With r2SCAN, we obtain for Bi2AgRh2Mg5 in No. 127 a ρλ figure of merit along the worst transport axis of 21.2 ×10⁻¹⁶ Ω m².

With r2SCAN, we obtain for Ni9La3Si2 in No. 71 a ρλ figure of merit along the worst transport axis of 39.2 ×10⁻¹⁶ Ω m².

Calculations on Ga2Fe2V3 in No. 166 with r2SCAN yield a ρλ figure of merit along the worst transport axis of 68.1 ×10⁻¹⁶ Ω m².

Calculations on Pt4IrTi5 in No. 123 with r2SCAN yield a ρλ figure of merit along the worst transport axis of 14.8 ×10⁻¹⁶ Ω m².

With r2SCAN, we obtain for Ni8Ge2Si in No. 12 a ρλ figure of merit along the worst transport axis of 13.5 ×10⁻¹⁶ Ω m².

Calculations on RhFeO4 in No. 14 with r²SCAN+U yield a ρλ figure of merit along the worst transport axis of 57.0 ×10⁻¹⁶ Ω m² and a current spin polarization of 94 %.

With r2SCAN, we obtain for Ru3CrSc2 in No. 194 a ρλ figure of merit along the worst transport axis of 17.2 ×10⁻¹⁶ Ω m².

Calculations on Mg2B in R3m with r2SCAN yield a ρλ figure of merit along the worst transport axis of 16.3 ×10⁻¹⁶ Ω m².

With r2SCAN, we obtain for Cu2Se3 in No. 43 a ρλ figure of merit along the worst transport axis of 77.4 ×10⁻¹⁶ Ω m².

With r2SCAN, we obtain for In2Ca3Ge3 in No. 63 a ρλ figure of merit along the worst transport axis of 68.8 ×10⁻¹⁶ Ω m².

Calculations on CuPd3Ca2 in No. 166 with r2SCAN yield a ρλ figure of merit along the worst transport axis of 17.8 ×10⁻¹⁶ Ω m².

Calculations on ZrScY2P4 in No. 10 with r2SCAN yield a ρλ figure of merit along the worst transport axis of 23.9 ×10⁻¹⁶ Ω m².